Computed values

r2SCAN + spin-orbit coupling gives free holes in ordered InAs0.25P0.75 (P-43m) (remark: The undoped crystal's own electrons and holes change the coefficient by 10 μV/K or more up to 10¹⁸ per cm³ at 900 K, and the second set's often at heavier doping and lower temperature too. Those values hang on the gap, and on giving electrons and holes the same relaxation time. r2SCAN usually makes a gap too narrow. HSE06 gives these bands a gap of 1.10 eV) a maximum PF/τ at 300 K with a Seebeck coefficient of at least 100 μV/K in magnitude of 10 ×10¹⁰ W/(m K² s). r2SCAN gives EuRh2Ge2 (I4/mmm) an EFG tensor eigenvalue Vzz for Ge of 5.39 ×10²¹ V/m², a Ge quadrupolar asymmetry parameter ηQ of 0.00, a Ge quadrupolar coupling magnitude of 25.5 MHz and a highest NQR transition frequency for Ge of 4.26 MHz.